Crystal; Space group; Method; PBEsol highest phonon frequency ω_max [cm⁻¹]; Largest imaginary phonon frequency from PBEsol (shown as negative, 0 if none) [cm⁻¹]; Softest optical mode frequency at q = 0 in GGA-PBEsol (negative if unstable) [cm⁻¹]; Constant-volume heat capacity at 298 K (PBEsol, harmonic approximation) [J/(mol K)]; Average Te vibrational frequency (PBEsol) [cm⁻¹]; one-dimensional root mean square displacement of tellurium atoms at 298 K (PBEsol) [Å]
BaPbTeO6; P312, no. 149; PBEsol, harmonic; 649; 0; 88; 177.3; 234; 0.088